1. Cu-Sn compound Cu3Sn (space group P63/mmc), 300 K: DFT (r2SCAN) median heat-carrier MFP 9.5 nm, median heat-carrier speed 2.1 km/s, median phonon scattering time for heat-carrying modes 4.3 ps
2. MgAsS3 (space group C2/m), 600 K: r2SCAN+rVV10 median heat-carrier MFP 29 nm, median heat-carrier speed 2.9 km/s, median phonon scattering time for heat-carrying modes 8.0 ps
3. aluminum niobium oxide AlNbO4 (space group Pbcn), 300 K: DFT (r2SCAN) median heat-carrier MFP 11 nm, median heat-carrier speed 3.8 km/s, median phonon scattering time for heat-carrying modes 3.1 ps
4. silver iridium fluoride AgIrF5 (space group C2/c), 300 K: DFT (r2SCAN) median heat-carrier MFP 3.2 nm, median heat-carrier speed 1.7 km/s, median phonon scattering time for heat-carrying modes 2.0 ps
5. weberite-type Na2Te2O7, 300 K: DFT (r2SCAN) median heat-carrier MFP 20 nm, median heat-carrier speed 3.2 km/s, median phonon scattering time for heat-carrying modes 6.2 ps
6. gallium rhodium sulfide GaRhS3 (space group Pnma), 600 K: DFT (r2SCAN) median heat-carrier MFP 44 nm, median heat-carrier speed 2.4 km/s, median phonon scattering time for heat-carrying modes 17 ps
7. Zr-Fe-Ir-Al compound ZrFeIrAl (space group F-43m), 600 K: DFT (r2SCAN) median heat-carrier MFP 24 nm, median heat-carrier speed 2.9 km/s, median phonon scattering time for heat-carrying modes 8.3 ps
8. phenacite-type Zn2GeO4, 300 K: DFT (r2SCAN) median heat-carrier MFP 49 nm, median heat-carrier speed 2.3 km/s, median phonon scattering time for heat-carrying modes 15 ps
9. barium chromium sulfide BaCr4S7 (space group P21/c), 600 K: DFT (r2SCAN) median heat-carrier MFP 2.4 nm, median heat-carrier speed 1.8 km/s, median phonon scattering time for heat-carrying modes 1.5 ps
10. Ca2TiSnSi2O10 (space group P-1), at 300 K: DFT (r2SCAN) median heat-carrier MFP 6.8 nm, median heat-carrier speed 3.3 km/s, median phonon scattering time for heat-carrying modes 2.0 ps
11. TbH2Br (space group R-3m), 300 K: r2SCAN+rVV10 median heat-carrier MFP 34 nm, median heat-carrier speed 2.3 km/s, median phonon scattering time for heat-carrying modes 14 ps
12. gallium chromium selenide GaCrSe3 (space group Cmc21), 600 K: r2SCAN+rVV10 median heat-carrier MFP 42 nm, median heat-carrier speed 2.2 km/s, median phonon scattering time for heat-carrying modes 17 ps
13. calcium gallium ruthenium oxide Ca2GaRuO6 (space group P21/c), 300 K: DFT (r2SCAN) median heat-carrier MFP 31 nm, median heat-carrier speed 3.8 km/s, median phonon scattering time for heat-carrying modes 7.3 ps
14. V2WO6 (space group P42/mnm), at 600 K: r2SCAN+U median heat-carrier MFP 13 nm, median heat-carrier speed 3.5 km/s, median phonon scattering time for heat-carrying modes 3.3 ps
15. scandium gallium nitride ScGa7N8 (space group Cm), 300 K: DFT (r2SCAN) median heat-carrier MFP 320 nm, median heat-carrier speed 3.7 km/s, median phonon scattering time for heat-carrying modes 71 ps
16. congolite (Fe3B7O13Cl), 300 K: r2SCAN+U median heat-carrier MFP 110 nm, median heat-carrier speed 4.3 km/s, median phonon scattering time for heat-carrying modes 19 ps
17. Sc2Ti2O7 (space group C2/m), at 600 K: DFT (r2SCAN) median heat-carrier MFP 15 nm, median heat-carrier speed 3.6 km/s, median phonon scattering time for heat-carrying modes 3.5 ps
18. Zn2Si2SbAs3 (space group C2), 600 K: DFT (r2SCAN) median heat-carrier MFP 99 nm, median heat-carrier speed 2.7 km/s, median phonon scattering time for heat-carrying modes 36 ps
19. barium hafnium oxide Ba2Hf7O16 (space group R-3), 300 K: DFT (r2SCAN) median heat-carrier MFP 30 nm, median heat-carrier speed 2.9 km/s, median phonon scattering time for heat-carrying modes 8.7 ps
20. zinc beryllium selenide Zn3BeSe4 (space group P-43m), 600 K: DFT (r2SCAN) median heat-carrier MFP 55 nm, median heat-carrier speed 2.2 km/s, median phonon scattering time for heat-carrying modes 21 ps
21. scheelite-type SrMoO4 (space group I41/a), 300 K: DFT (r2SCAN) median heat-carrier MFP 17 nm, median heat-carrier speed 2.5 km/s, median phonon scattering time for heat-carrying modes 6.0 ps
22. CaMnGe2O6 (space group C2/c), at 600 K: r2SCAN+U median heat-carrier MFP 8.4 nm, median heat-carrier speed 2.9 km/s, median phonon scattering time for heat-carrying modes 2.7 ps
23. Mg2SnSiAs4 (space group I-4), at 300 K: r2SCAN+rVV10 median heat-carrier MFP 220 nm, median heat-carrier speed 2.4 km/s, median phonon scattering time for heat-carrying modes 78 ps
24. Pd-Al compound Pd2Al (space group Pnma), 300 K: DFT (r2SCAN) median heat-carrier MFP 17 nm, median heat-carrier speed 2.3 km/s, median phonon scattering time for heat-carrying modes 5.8 ps